compound, theory, remark, ion-clamped inverse interfacial capacitance Ci⁻¹ [m²/F], additional equivalent oxide thickness (EOT) with clamped ions [Å]
"Pca21 ZrO2(210) on I41/amd Mo2N(101), which rearranged", r2SCAN+rVV10, an idealized interface; this method failed its lab check, -1.6, -0.6
I-42d SiO2(001) on Fm-3m Cu(100), r2SCAN+rVV10, an idealized interface; this method failed its lab check, -3.7, -1.3
c-BN(110)/fcc Al(110) stack, r2SCAN+rVV10, an idealized interface; this method failed its lab check, -1.0, -0.3